DFT results

Calculations on LiTaO3 in Pnma with r2SCAN (remark: has imaginary modes) yield a maximum imaginary frequency in the phonon spectrum (given as negative) of -92 cm-1, a largest phonon frequency in the Brillouin zone of 898 cm-1 and an ω_LO,max at Γ of 898 cm-1.
Calculations on K₂Pr₄O₂Cl₉ in P2₁/m with r²SCAN+rVV10 (remark: has imaginary modes) yield a maximum imaginary frequency in the phonon spectrum (given as negative) of -15 cm-1 and a largest phonon frequency in the Brillouin zone of 530 cm-1.
With r2SCAN, we obtain for cubic inverse perovskite Ca₃SiO (remark: has imaginary modes) a maximum imaginary frequency in the phonon spectrum (given as negative) of -38 cm-1.
With r²SCAN+U, we obtain for cubic double perovskite Sr2MnWO6 in Fm-3m (remark: has imaginary modes) a maximum imaginary frequency in the phonon spectrum (given as negative) of -160 cm-1 and a largest phonon frequency in the Brillouin zone of 863 cm-1.